First-principles data

| Compound | Symmetry | System | Functional | Remark | Result |
|---|---|---|---|---|---|
| monoclinic TiC2N6H12F6 | C2/m | - | r2SCAN+rVV10 shifted to the HSE06 gap | - | refractive index extrapolated to infinite wavelength 1.54; high-frequency relative permittivity 2.38; refractive index at 589 nm 1.56; double refraction at long wavelengths 0.136; Δn(589 nm) 0.143; Abbe's number 47 |
| non-crystalline Hf26.8Si11O35.5N26.7 | - | - | r2SCAN+rVV10 | a learned potential made the glass; this method failed its lab check; its conductivities tend to be low | Allen-Feldman thermal conductivity at room temperature 0.709 W/m-K; thermal diffusivity at room temperature 0.304 mm²/s |
| hexagonal Ti3Si5 | P-62m | in the unit cell of Sc3Si5 | HSE | - | near-Fermi-level density of states (DOS, window half-width ≈ 0.2 eV) 0.575 states/eV per atom |
| triclinic C4H20B4I2N2O6 | P-1 | at p = 3 GPa | HSE06+D3(BJ) | - | calculated energy gap 4.3 eV |
| La3Cu2Ga7 | R-3m | - | r²SCAN | - | Re(ε) at 633 nm -2.6; imaginary permittivity ε″ at 633 nm 32 |
| Ba on AlGaSb2(110) | - | - | r²SCAN | - | interfacial energy γ -1.98 J/m2 |
| orthorhombic AlCuPt | Fdd2 | - | r²SCAN | - | CIE L* 78; a* 3; CIE 1976 b* coordinate 4; CIE 1976 a,b chroma 5 |
| hexagonal Sr3AsP2 | P-62m | - | r2SCAN+rVV10 | - | bulk modulus B0 48 GPa |
| orthorhombic HgMgSe2 | Pna21 | gold atom occupying a magnesium lattice site, 1 of 8 replaced | vdW-DF2 | - | calculated largest eigenvalue gap in the neighborhood of the Fermi level 0.318 eV; calculated highest occupied to lowest unoccupied eigenvalue gap 0.000 eV |
| Zn7Ni11AlCmO32 | Cm | - | r2SCAN+U | - | average volume per atom 10 Å³/atom |
| PuI3 | - | sheet | GGA-PBEsol | - | avg. NN distance rNN 3.115 Å; distance between the outermost atomic planes 4.839 Å; a-axis length 4.145 Å; length of lattice vector b 9.732 Å; average distance from the I site to its first coordination shell 3.505 Å |
| tetragonal Zn4Tm8Ba5O21 | I4/m | - | r²SCAN | 4f levels left out | calculated energy gap 3.9 eV |
| InAlN (In fraction 0.125)/AlGaN (Al fraction 0.125) heterostructure, (0001) orientation, at the in-plane lattice constant of GaN | - | - | HSE06 + spin-orbit coupling | this method failed a lab check: barrier for holes | valence band step from Al0.125Ga0.875N to In0.125Al0.875N -0.359 eV |
| tetragonal MoTa7 | P4/mmm | - | r²SCAN | - | average volume per atom 18 Å³/atom |
| Ga4Al3PAs6 | R3m | - | HSE | - | frequency of the lowest Γ-point optical mode (negative values denote imaginary frequencies) 38.96 cm⁻¹ |
| Sr2InN2 | Cmce | - | r²SCAN | - | DOS(EF) 0.38 per eV per atom |